## TaV₂Nb₃N₆ (P6̄2m)
PBE results
volume of the conventional unit cell: 122.7 Å³
number of formula units Z: 1

## TaMo₅ (C2/m)
SOGGA results
unit-cell volume: 186.8 Å³
number of formula units Z: 2